Calculated properties

compound & space group & system & theory & remark & result \\
\hline
C$_{22}$H$_{18}$N$_{4}$O$_{4}$ & P$\bar{1}$, triclinic & - & r2SCAN+rVV10 & - & hole mass (at 13° from c) 31 m_e; hole mass (at 13° from [110]) 38 m_e \\
Ba2Pt4AgAs3 & P-4m2 & - & DFT (r2SCAN) & - & field gradient Vzz (Ba) 0.77 ×10²¹ V/m²; field gradient's asymmetry (Ba) 1; quadrupole coupling size (Ba) 4.38 MHz; highest NQR line (Ba) 2.53 MHz; field gradient Vzz (Ag) 4.79 ×10²¹ V/m²; field gradient's asymmetry (Ag) 0.00 \\
Mo$_{4}$V$_{5}$W & P4/mmm, tetragonal & - & DFT (r2SCAN) & - & reflectance (450 nm) 56 %; reflectance (550 nm) 59 %; reflectance (633 nm) 59 %; reflectance (650 nm) 59 % \\
NiSiTa & F$\bar{4}$3m, cubic & at 5 GPa & DFT (r2SCAN) & doubtful & resistivity at 300 K 71.3 μΩ cm \\